| compound | symmetry | functional | result |
|---|---|---|---|
| Rb₂Se₃(110) [Cmc2₁] on La₄O₄Se₃(100) [Amm2] | - | r2SCAN+rVV10 | separation work 0.32 J m⁻²; shortest distance across the interface 2.62 Å; interfacial dipole shift -0.18 eV |
| BeGeP2 | I-42d | PET-OMAD-S (machine-learned potential) | volume per atom 17.3 Å^3/atom |
| Al₄Sn₃Sr₁₁ | Fm3̄m | r2SCAN meta-GGA | d ln μ/d ln V of the magnetic moment μ 0.24; hydrostatic bulk modulus 29.3 GPa |
| S₆TeTi₂ | C2/m | r2SCAN+rVV10 | EFG V_zz (Ti) -1.46 ×10²¹ V/m²; (V_xx − V_yy)/V_zz at the Ti site 0.36; magnitude of the Ti quadrupole coupling constant 8.70 MHz; highest-frequency Ti NQR line 1.84 MHz; EFG V_zz (Te) 6.98 ×10²¹ V/m²; (V_xx − V_yy)/V_zz at the Te site 0.16 |